Simulation summary

With GGA-PBE, we obtain for Ti3Co20B6 (titanium cobalt boride) [Fm-3m] a magnetic moment of 15.57 μB per formula unit.
Calculations on LiZn4N3 [P3m1] with r²SCAN yield a magnetic moment of 0.00 μB per formula unit.
With r²SCAN, we obtain for inverse perovskite strontium lithium hydride a magnetic moment of 0.00 μB per formula unit.
With r²SCAN, we obtain for In7GaSe8 (indium gallium selenide) [R3m] a magnetic moment of 0.00 μB per formula unit.
With r²SCAN, we obtain for Hf3Nb2Fe5Sb5 [Imm2] (remark: the magnetic order is undecided) a magnetic moment of 0.00 μB per formula unit.
Calculations on CClLi5 [P4/mmm] with r2SCAN+rVV10 yield a magnetic moment of 0.00 μB per formula unit.
Calculations on B2Co4MnSi [I4/mcm] with r²SCAN yield a magnetic moment of 0.00 μB per formula unit.
Calculations on Ca2ScRuO6 (calcium scandium ruthenium oxide) [P2_1/c] with r²SCAN yield a magnetic moment of 0.00 μB per formula unit.